According to r²SCAN+rVV10, F-43m GaN(110) on R-3m RbSmSe2(10-14) has a work of separation of 1.29 J/m2, a closest atomic contact across the interface of 2.36 angstrom and an interface dipole Δ of 1.48 eV.